r²SCAN run on Heusler MnPd₂Ge finished: unit-cell volume (16 atoms) = 236.8 Å³, volume per atom = 14.80 Å³
SevenNet-0 (machine-learned potential) run on Pb3SnRu2O9 (space group P4/mmm) finished: unit-cell volume = 198.9 Å³, number of atoms in the cell = 15, volume per atom = 13.26 Å³
AM05 run on tetragonal BaIrNiAs₂ (space group No. 119) finished: unit-cell volume = 201.7 Å³, number of formula units Z = 2
MACE-MPA-0 (machine-learned potential) run on tetragonal Nb₂Mn (space group No. 140) finished: unit-cell volume (Z = 4) = 195.8 Å³
r²SCAN run on rhombohedral MgHf₃Rh₄ (space group No. 166) finished: unit-cell volume (hexagonal axes, Z = 3) = 401.3 Å³
PW91 run on HfZrO₄ (space group No. 88) finished: unit-cell volume = 274.4 Å³, number of atoms in the cell = 24
PBEsol run on TiWO5 (space group Amm2) finished: unit-cell volume = 180.7 Å³, number of atoms in the cell = 14
PET-OMat-S (machine-learned potential) run on Fe2Rh5Cu (space group I4/mmm) finished: unit-cell volume = 215.4 Å³, number of formula units Z = 2
SevenNet-l3i5 (machine-learned potential) run on trigonal LaHfPt₂Ge₂ (space group No. 164) finished: unit-cell volume = 122.0 Å³, number of atoms in the cell = 6
PET-OMAD-S (machine-learned potential) run on tetragonal CoCuAl₂ (space group No. 139) finished: unit-cell volume (16 atoms) = 191.9 Å³, volume per atom = 11.99 Å³
SevenNet-0 (machine-learned potential) run on tetragonal YIn₃Te₄ (space group No. 97) finished: unit-cell volume (Z = 2) = 490.0 Å³
PET-OMAD-S (machine-learned potential) run on monoclinic Al₂AsN (space group No. 8) finished: unit-cell volume = 371.0 Å³, number of formula units Z = 6